Compound	Symmetry	Functional	Result
intermetallic Sc$_2$Pt$_3$Zn	#164	PET-OMat-S (machine-learned potential)	cell volume (6 atoms) 101.8 Å³
lithium thallium copper oxide LiTlCu$_2$O$_4$	#131	r2SCAN	cell volume 174.6 Å³; number of formula units Z 2